Simulation summary

* K3TmNb2O8 (P-3m1): DFT (r2SCAN) (remark: 4f levels left out) distance to the convex hull 25 meV per atom, volumetric mass density 4.15 g/cm³
* WSn2S5Se (Cm): r2SCAN+rVV10 volume 22.6 Å³ per atom
* Eu2H2ICl (P4mm): hybrid DFT (HSE06) calculated min. direct gap 2.59 eV, calculated band gap in the presence of spin-orbit coupling 2.25 eV
* K2U3O8(TeO3)2 (P-1): DFT (r2SCAN) dNN(U–O) 1.81 angstrom, dNN(Te–O) 1.87 angstrom, dNN(K–O) 2.78 angstrom
* BaGeO3 (P2_12_12_1), negative charge carriers (e⁻): r2SCAN + SOC Seebeck coefficient at 300 K and a carrier concentration of 1e+18 cm⁻³ -385 uV/K, Seebeck coefficient at 300 K and a carrier concentration of 1e+19 cm⁻³ -196 uV/K, Seebeck coefficient at 300 K and a carrier concentration of 1e+20 cm⁻³ -60 uV/K
* K2UTe2Se (C2/m): r2SCAN+rVV10 electric field gradient Vzz at Te -5.54 ×10²¹ V/m², asymmetry parameter of the electric field gradient at Te 0.97, electric field gradient Vzz at Se 1.04 ×10²¹ V/m², asymmetry parameter of the electric field gradient at Se 0.69
* Ba2Cu2F7 (P-1): r2SCAN+U electric field gradient Vzz at Ba 11.2 ×10²¹ V/m², asymmetry parameter of the electric field gradient at Ba 0.93, magnitude of CQ(Ba) 63.6 MHz, Ba NQR frequency ν_NQR (highest line) 36.1 MHz, electric field gradient Vzz at Cu -2.48 ×10²¹ V/m², asymmetry parameter of the electric field gradient at Cu 0.52
* Fe2InSi (P4/mmm), spins alternating (100) planes: vdW-DF-cx (remark: doubtful: it includes the strain energy of another functional's geometry) ΔE relative to the FM-initialized calculation 12.38 meV per Fe atom